Simulation summary

Task: estimate the r2SCAN with the coupling to phonons result for Ni<sub>3</sub>RuSi<sub>2</sub> [#26].
Answer: Sommerfeld coefficient γ in r2SCAN, with any correction for spin-orbit coupling 6.34 mJ/(mol K²)

Task: estimate the r2SCAN meta-GGA result for AgAu<sub>5</sub>Bi [#123].
Answer: absorption of a small sphere in water (400 to 700 nm) 21 μm²/μm³ and absorption of a small sphere in water (700 to 1350 nm) 2.9 μm²/μm³

Q: What does r2SCAN+rVV10 give for NbSeBr<sub>3</sub> [#13]?
A: The gap slope with pressure is -47.8 meV/GPa, the calculated gap slope with log volume is 0.77 eV, the calculated least direct gap slope with log volume is 0.34 eV and the hydrostatic bulk modulus is 16.1 GPa.

Q: What does GW (G0W0 from r2SCAN) give for Zn2GeSiN4 [P21]?
A: The calculated band gap is 4.45 eV.

Q: What does r2SCAN+rVV10 give for Na<sub>2</sub>MgBr<sub>4</sub> [#65]?
A: The electrons per atom (filled shells, Br 4p) is 5.7 and the band centre from the valence band top (filled shells, Br 4p) is -1.13 eV.

Task: estimate the r2SCAN+U result for CoSc2TiO6 [R3].
Answer: bulk over shear modulus 2.39, longitudinal sound speed 7.98 km/s, transverse sound speed 4.14 km/s, mean sound speed 4.63 km/s, Debye temperature 620 K and minimum lattice thermal conductivity 1.8 W/(m K)

Q: What does r2SCAN+rVV10 give for R-3m Cs2O(0001) on R3m InSe(0001)?
A: The work of separation is 0.403 J/m², the shortest distance across is 3.92 Å and the interface dipole is -2.35 eV.

Q: What does r2SCAN+rVV10 give for Hg<sub>3</sub>PuS<sub>2</sub>Cl<sub>6</sub> [#12]?
A: The site moments (Pu) is 3.86 μB.

Q: What does r2SCAN meta-GGA give for BaAg<sub>2</sub>Si<sub>2</sub> [#139]?
A: The energy of formation is -0.27 eV per atom.

Q: What does HSE06 + SOC give for holes in IrBiAs [P21/c]?
A: The Seebeck coefficient at 600 K (doping 1e+18 per cm³) is 186 μV/K, the Seebeck coefficient at 600 K (doping 1e+19 per cm³) is 360 μV/K, the Seebeck coefficient at 600 K (doping 1e+20 per cm³) is 199 μV/K and the Seebeck coefficient at 600 K (doping 1e+21 per cm³) is 74 μV/K.

Task: estimate the r2SCAN meta-GGA result for a PrCuAl3(112) slab [I4mm] (Cu-terminated, with PrAl2 beneath).
Answer: work function 3.83 eV

Task: estimate the r2SCAN+rVV10 result for TmScIn2Te4 [P2/m].
Answer: colour CIELAB (L*) 71, colour CIELAB (a*) -1, colour CIELAB (b*) -5 and colour CIELAB (C*) 5

Q: What does r2SCAN meta-GGA give for the (110) surface of Ba<sub>2</sub>Cu<sub>3</sub>P<sub>4</sub> [#72] (top layer P, then Ba)?
A: The work function is 3.55 eV.

Task: estimate the r2SCAN meta-GGA result for V<sub>3</sub>CoRu<sub>2</sub> [#123].
Answer: absorption of a small sphere in water (400 to 700 nm) 6.5 μm²/μm³ and absorption of a small sphere in water (700 to 1350 nm) 3.1 μm²/μm³

Q: What does HSE06 hybrid DFT give for MgZn<sub>4</sub>O<sub>5</sub> [#156]?
A: The volume is 11.9 Å³ per atom.

Q: What does r2SCAN meta-GGA give for CrRu<sub>2</sub>Ir<sub>5</sub> [#42]?
A: The plasma frequency is 4.98 eV, the rms Fermi velocity is 3.75 ×10⁵ m/s, the resistivity times mean free path is 8.19 ×10⁻¹⁶ Ω m², the lowest plasma frequency is 4.52 eV, the highest plasma frequency is 5.20 eV and the resistivity times mean free path along best axis is 8.09 ×10⁻¹⁶ Ω m².